Computed values

According to r2SCAN+U+rVV10 shifted to the HSE06 gap, MnBr3 [P-1] has a long-wavelength refractive index of 2.51, an ion-clamped dielectric constant of 6.28, a 589 nm refractive index of 2.27, an optical birefringence (λ → ∞) of 0.847, a birefringence at a wavelength of 589 nm of 0.714 and a direct-transition absorption onset at α = 1 × 10⁴ cm⁻¹ of 1.50 eV.
According to r2SCAN+rVV10 shifted to the HSE06 gap, Na2Bi2PaSe6 [C2/m] has a long-wavelength refractive index of 2.65, an ion-clamped dielectric constant of 7.00, a 589 nm refractive index of 2.84, an optical birefringence (λ → ∞) of 0.279, a birefringence at a wavelength of 589 nm of 0.371 and a direct-transition absorption onset at α = 1 × 10⁴ cm⁻¹ of 2.30 eV.
At the r2SCAN+rVV10 shifted to the HSE06 gap level, orthorhombic Ba3As4 [No. 43] shows a long-wavelength refractive index of 3.07, an ion-clamped dielectric constant of 9.41, a 589 nm refractive index of 3.86, an optical birefringence (λ → ∞) of 0.451, a birefringence at a wavelength of 589 nm of 1.685 and a direct-transition absorption onset at α = 1 × 10⁴ cm⁻¹ of 1.32 eV.
At the r2SCAN shifted to the HSE06 gap level, AcSiBO5 [P3121] shows a long-wavelength refractive index of 1.74, an ion-clamped dielectric constant of 3.02, a 589 nm refractive index of 1.75, an optical birefringence (λ → ∞) of 0.015, a birefringence at a wavelength of 589 nm of 0.015 and an Abbe number of 76.
At the r2SCAN+rVV10 shifted to the HSE06 gap level, triclinic C40H28MnN2O6 [No. 2] shows a long-wavelength refractive index of 1.88, an ion-clamped dielectric constant of 3.52, a 589 nm refractive index of 1.99, an optical birefringence (λ → ∞) of 0.485, a birefringence at a wavelength of 589 nm of 0.644 and a direct-transition absorption onset at α = 1 × 10⁴ cm⁻¹ of 2.91 eV.
According to r2SCAN shifted to the HSE06 gap, Na2SeS [P-6m2] has a long-wavelength refractive index of 2.07, an ion-clamped dielectric constant of 4.30, a 589 nm refractive index of 2.22, an optical birefringence (λ → ∞) of 0.502, a birefringence at a wavelength of 589 nm of 0.703 and a direct-transition absorption onset at α = 1 × 10⁴ cm⁻¹ of 1.79 eV.
According to r2SCAN+rVV10 shifted to the HSE06 gap, TlSrScBr6 [P-31c] has a long-wavelength refractive index of 1.88, an ion-clamped dielectric constant of 3.54, a 589 nm refractive index of 1.94, an optical birefringence (λ → ∞) of 0.017, a birefringence at a wavelength of 589 nm of 0.016 and an Abbe number of 20.
At the r2SCAN shifted to the HSE06 gap level, orthorhombic Ag4SeO4I2 [No. 33] shows a long-wavelength refractive index of 2.19, an ion-clamped dielectric constant of 4.78, a 589 nm refractive index of 2.30, an optical birefringence (λ → ∞) of 0.043, a birefringence at a wavelength of 589 nm of 0.053 and a direct-transition absorption onset at α = 1 × 10⁴ cm⁻¹ of 2.84 eV.